First-principles data

lutetium tantalate (I4₁/a, no. 88), Zr(Lu) center by r2SCAN with HSE06 band edges → 0–0 transition energy for hole capture starting from charge state 0 4.94 eV, relaxation energy for hole capture in charge state 0 0.93 eV, average phonon energy for hole capture in charge state 0 78 meV, HR factor S, lower limit (h⁺ capture, charge state 0) 11.9, classical barrier ΔE_b for non-radiative hole capture in the 0 charge state 4.35 eV, emission maximum assuming radiative hole capture by a center of charge 0 4.01 eV